[HSE06, as a correction to r2SCAN] Hf2Ba3K2O5ClF5(001) surface (P4/nmm), against: CdTe: surface ionisation energy by HSE06 = 5.83 eV, surface electron affinity by HSE06 = 0.74 eV